DFT results

Formula  Space group  Functional  Result
FePt6V3  P2_1/m  r2SCAN  electronic density of states N(EF) with SO coupling 0.66 per eV per atom; cohesive energy with SOC 5.46 eV/atom
Sn3Ti5Zn  P6_3/mcm  r2SCAN  electronic density of states N(EF) with SO coupling 0.61 per eV per atom
Ba6FIr  R-3  r2SCAN  electronic density of states N(EF) with SO coupling 0.53 per eV per atom
Mg8NiPt2  Immm  r2SCAN  electronic density of states N(EF) with SO coupling 0.32 per eV per atom; cohesive energy with SOC 3.00 eV/atom
Ti2W3  R-3m  r2SCAN  electronic density of states N(EF) with SO coupling 1.03 per eV per atom; cohesive energy with SOC 6.45 eV/atom
PbSnY  Cmcm  r2SCAN  electronic density of states N(EF) with SO coupling 0.48 per eV per atom
Pd4Au3Ga  I4/mmm  r2SCAN  electronic density of states N(EF) with SO coupling 0.17 per eV per atom
Ba3LaSr2Te6  C2/m  r2SCAN+rVV10  electronic density of states N(EF) with SO coupling 0.24 per eV per atom